Computed values

GeSiO4 (space group P321); GGA-PBEsol; unit cell volume (12 atoms): 202.5 Å³
Au7Cu (space group #69); GGA-PBEsol; unit-cell volume: 524.9 Å³; number of formula units Z: 4
CsRbS3Sn (space group #12); r2SCAN+rVV10; unit cell volume: 811.4 Å³; number of formula units Z: 4
BiCsSb (space group #12); r2SCAN+rVV10; unit cell volume (12 atoms): 496.9 Å³
CaGaGe (space group #194); SevenNet-l3i5 (machine-learned potential); unit cell volume (Z = 4): 273.0 Å³; volume per atom: 22.75 Å³
Cu2Sb-type Mn2Sb; PET-OMATPES (a learned potential that was trained on r2SCAN), at its own relaxed structure and not DFT's; volume of the conventional unit cell (Z = 2): 111.1 Å³
Cu2Mg8Rh (space group #12); r²SCAN; unit cell volume: 400.6 Å³; number of formula units Z: 2
NiPbPt2Sb2 (space group #194); r²SCAN; cell volume V (12 atoms): 240.7 Å³; volume per atom: 20.06 Å³